Calculated properties

[r2SCAN with HSE06 band edges] ordered Ga₁.₅Al₀.₅O₃ in P1̄, N substitutional on O, site multiplicity 2, Wyckoff letter i, coordinates 0.45, 0.35, 0.94 (remark: further charges may be stable): full width at half maximum of the emission band at 300 K for electron capture at charge 0 = 0.72 eV
[r2SCAN+rVV10 with HSE06 band edges] Ba2TeSe2 in I4/mmm, P on Se's site: full width at half maximum of the emission band at 300 K for electron capture at charge 0 = 0.35 eV
[r2SCAN+rVV10 with HSE06 band edges] alpha-BeCl2 in Ibam, Be vacancy: full width at half maximum of the emission band at 300 K for electron capture at charge -1 = 0.65 eV
[DD-RSH-CAM] α-Si₃N₄ in P31c, Ca substitutional on Si, multiplicity 6, Wyckoff letter c, fractional position 0.08, 0.51, 0 (remark: further charges may be stable): full width at half maximum of the emission band at 300 K for electron capture at charge -1 = 0.74 eV
[r2SCAN with HSE06 band edges] SrSnTeO₆ in P312, Al substitutional on Sn (remark: further charges may be stable): full width at half maximum of the emission band at 300 K for electron capture at charge 0 = 0.85 eV
[r2SCAN with HSE06 band edges] Mg₂Al₄Si₅O₁₈ in Cccm, Mg vacancy defect (remark: further charges may be stable): full width at half maximum of the emission band at 300 K for electron capture at charge -1 = 0.87 eV
[r2SCAN with HSE06 band edges] In₂MoO₆ in P4₂/mnm, Mo on the In site (remark: further charges may be stable; Its formation energy is below zero at every Fermi level, so either the crystal takes up this defect in bulk, or a competing phase that would limit it isn't listed): PL FWHM (300 K, hole capture, initial charge +2) = 0.56 eV
[r2SCAN with HSE06 band edges] zinc-blende GaAs in F-43m, Ni on Ga's site: full width at half maximum of the emission band at 300 K for electron capture at charge 0 = 0.24 eV
[r2SCAN with HSE06 band edges] Y4Hf3O12 in P-1, Y on Hf's site, site 2i at 0.11 0.14 0.91: full width at half maximum of the emission band at 300 K for electron capture at charge 0 = 0.74 eV
[r2SCAN with HSE06 band edges] K₂TiO₃ in Cmcm, Ga substitutional on Ti: full width at half maximum of the emission band at 300 K for electron capture at charge 0 = 0.62 eV
[HSE06] 3C-SiC in F-43m, Y on Si's site: full width at half maximum of the emission band at 300 K for electron capture at charge 0 = 0.51 eV
[r2SCAN+rVV10 with HSE06 band edges] K₃NbSe₄ in Pnma, Mn substitutional on Nb (remark: further charges may be stable): PL FWHM (300 K, hole capture, initial charge -1) = 0.41 eV
[r2SCAN with HSE06 band edges] Li8Nb2O9 in P-1, F on O's site, site 2i at 0.02 0.36 0.86 (remark: further charges may be stable): PL FWHM (300 K, hole capture, initial charge 0) = 0.75 eV
[r2SCAN+rVV10 with HSE06 band edges] InAsS₄ in I4̄, Cr substitutional on In (remark: further charges may be stable): PL FWHM (300 K, hole capture, initial charge -1) = 0.40 eV
[r2SCAN with HSE06 band edges] Cu₂ZnSiTe₂S₂ in C2, Te vacancy defect: full width at half maximum of the emission band at 300 K for electron capture at charge +2 = 0.28 eV
[r2SCAN with HSE06 band edges] TbHo₃S₆ in P2₁/m, N substitutional on S, 2e site (0.4, 0.25, 0.56) (remark: further charges may be stable): full width at half maximum of the emission band at 300 K for electron capture at charge 0 = 0.46 eV
[r2SCAN with HSE06 band edges] ZrO₂ in Pca2₁, C substitutional on Zr (remark: further charges may be stable): full width at half maximum of the emission band at 300 K for electron capture at charge +1 = 0.68 eV
[r2SCAN with HSE06 band edges] chalcopyrite BeSiAs₂, P substitutional on Si: PL FWHM (300 K, hole capture, initial charge 0) = 0.22 eV
[r2SCAN with HSE06 band edges] RbBiCr₄O₁₄ in P2₁/c, Pb substitutional on Bi: full width at half maximum of the emission band at 300 K for electron capture at charge 0 = 0.60 eV
[r2SCAN with HSE06 band edges] Sr2CoTaO6 in Fm-3m, Ti on Ta's site (remark: further charges may be stable): full width at half maximum of the emission band at 300 K for electron capture at charge 0 = 0.48 eV
[r2SCAN with HSE06 band edges] tetragonal YTaO₄ in I4₁/a, Ta on the Y site (remark: further charges may be stable): PL FWHM (300 K, hole capture, initial charge +1) = 0.62 eV
[r2SCAN with HSE06 band edges] ZrW2O8 in P213, F on O's site, site 4a at 0.48 0.48 0.48: PL FWHM (300 K, hole capture, initial charge 0) = 0.66 eV
[r2SCAN with HSE06 band edges] ScWN₃ in P2₁/m, Sc vacancy defect: full width at half maximum of the emission band at 300 K for electron capture at charge +3 = 0.43 eV
[r2SCAN with HSE06 band edges] A-type Y2O3 in P-3m1, Mg on Y's site (remark: further charges may be stable): full width at half maximum of the emission band at 300 K for electron capture at charge 0 = 0.71 eV